Computed values

r2SCAN+U gives Ca2ScWO6 (C2/m) a bulk-to-shear modulus ratio of 2.10, a longitudinal wave velocity of 7.07 km s⁻¹, a S-wave velocity VS of 3.81 km s⁻¹, a Debye sound velocity vD of 4.25 km s⁻¹, a Debye characteristic temperature of 550 K and a minimal lattice thermal conductivity (k_min) of 1.5 W/mK.
r²SCAN predicts that AsCrHf (#62) has an average volume per atom of 16.3 Å³/atom.
r²SCAN predicts that Cs₂O₁₂ScTe₃ (#166) has a formation energy from the elements of -1.62 eV/atom.
r2SCAN+U gives B₂O₆PuYb (#148) an ytterbium site moment of -0.71 Bohr magnetons and a plutonium site moment of 4.25 Bohr magnetons.